DFT results

## PbSnS2 in Pmc21, orthorhombic
r2SCAN+rVV10 results
ρ_calc: 6.42 g/cm^3
energy relative to competing phases: -2 meV/atom
cohesive energy: 3.78 eV per atom
experimental value: PbSnS2 (teallite, Pnma): density 6.36 g/cm³

## Li2FeF6 in P42/mnm
r2SCAN+U results
m_e* along c: 22 m_e

## K6CoSe4 in P63mc, at 300 K
r2SCAN+rVV10 results
median free path of the heat carriers: 18 nm
thermal-conductivity-weighted median phonon group velocity: 1.7 km/s
median τ of heat-carrying phonons: 10 ps

## RbLiUSe3 in Cmcm, orthorhombic
r2SCAN+rVV10 results
absolute local spin moment on U including SOC: 1.86 Bohr magnetons